First-principles data

1. Ba$_{4}$Bi$_{3}$O$_{12}$Pb in R$\bar{3}$: r2SCAN+rVV10 lowest principal plasma energy 2.04 eV, second-highest principal plasma energy divided by the highest 0.68, α$_{sol}$ (flat surface) 66 %, visible light transmission (VLT) at 200 nm film thickness 28 %, plasmonic FOM (−Re ε/Im ε) at 555 nm 0.00, reflectance (555 nm) 7 %